DFT results

Compound; Symmetry; Case; Theory; Adsorption energy of atomic chlorine at the GGA-RPBE level [eV]; Energy of adsorption of OH (GGA-RPBE) [eV]; DFT-RPBE adsorption energy of atomic chlorine minus that of OH [eV]
ScNi3Zn9; C2/m; (11-1) surface, slab: large; RPBE; -1.94; -1.31; -0.626